* Th<sub>2</sub>MgRuTl [P2<sub>1</sub>/m]: r2SCAN free-carrier plasma energy without interband screening 2.74 eV, minimum Drude plasma frequency over polarization directions 1.88 eV, lowest plasmon frequency 12.90 eV, plasmonic quality factor −ε<sub>1</sub>/ε<sub>2</sub> at 633 nm 0.12, solar absorptance of an opaque sample 39 %, luminous transmittance T<sub>lum</sub> for a 10 nm thin film 20 %
* Sr<sub>3</sub>Pd<sub>6</sub>Sn<sub>2</sub> [Im-3m]: r2SCAN atomic volume 22.6 Å3/atom
* Ca<sub>2</sub>ZnZrS<sub>5</sub> [Cmc2<sub>1</sub>]: r2SCAN bandgap pressure coefficient α<sub>P</sub> -105 meV/GPa, computed hydrostatic deformation potential of the gap (dE_g/dlnV) 4.24 eV, computed a<sub>V</sub> (lowest direct gap) 4.05 eV, bulk modulus −V(∂P/∂V) 40.3 GPa
* C<sub>20</sub>H<sub>14</sub>N<sub>4</sub>O<sub>4</sub> [P-1]: r2SCAN+rVV10 elastic stiffness C24 10.5 GPa, elastic stiffness C25 0.1 GPa, elastic stiffness C26 -7.3 GPa, elastic stiffness C34 5.8 GPa, elastic stiffness C35 -0.1 GPa, elastic stiffness C36 -2.7 GPa
* CsGdSeS [P6<sub>3</sub>mc]: HSE06 computed band gap E<sub>g</sub> 2.80 eV
* BaBiO<sub>2</sub>Cl [Cmcm], mobile holes (h⁺): r2SCAN with spin–orbit coupling Seebeck coefficient at 600 K and a carrier concentration of 1e+18 cm⁻³ 734 μV K⁻¹, Seebeck coefficient at 600 K and a carrier concentration of 1e+19 cm⁻³ 536 μV K⁻¹, Seebeck coefficient at 600 K and a carrier concentration of 1e+20 cm⁻³ 337 μV K⁻¹, Seebeck coefficient at 600 K and a carrier concentration of 1e+21 cm⁻³ 138 μV K⁻¹
* La<sub>4</sub>Ge<sub>2</sub>SeS [P2/m]: r2SCAN+rVV10 (remark: metallic, and in good metals electrons carry most of the heat) ratio of bulk to shear moduli (K/G) 1.74, P-wave velocity V<sub>P</sub> 4.43 km/s, speed of sound (transverse waves) 2.52 km/s, average acoustic velocity 2.81 km/s, Debye temp. 272 K, amorphous limit of the lattice thermal conductivity 0.56 W m-1 K-1
* Ta<sub>3</sub>W [Immm]: PBEsol with spin–orbit coupling resistivity temperature coefficient α at room temperature 0.36 % per K, 77 K resistivity 2.0 μΩ-cm, lowest 8 nm nanowire resistivity among the three axes at room temperature 15 μΩ-cm, current-weighted average electron MFP ⟨ℓ⟩ at room temperature 6.3 nm, τ<sub>Drude</sub> (300 K) 8.9 fs, electronic thermal conductivity LσT at room temperature (Wiedemann–Franz) 62 W m-1 K-1
* monoclinic Nb<sub>2</sub>O<sub>5</sub>(100) covered by monoclinic Ta<sub>2</sub>O<sub>5</sub>(100): r2SCAN+rVV10 ideal work of separation (W<sub>sep</sub>) 2.45 J/m^2, d<sub>min</sub> (film–substrate) 2.10 Å, interfacial dipole 0.130 eV
* BaMnBr<sub>6</sub> [C2/c]: r2SCAN+U+rVV10 depth of the opposite-spin VBM below the overall VBM 0.15 eV, spin splitting between the conduction band edges 2.46 eV
* Zr<sub>2</sub>VN<sub>2</sub> [C2/m], (110) surface, t<sub>film</sub> = 8.2 Å: LDA (remark: doubtful: it includes the strain energy of another functional's geometry) specific surface energy 3.11 J/m^2
* ordered MgTe<sub>0.25</sub>Se<sub>0.75</sub> [Pm-3m]: PET-MAD-S 1.6 (machine-learned potential) formation energy referenced to the Fm-3m phases of MgSe and MgTe 46.81 meV/atom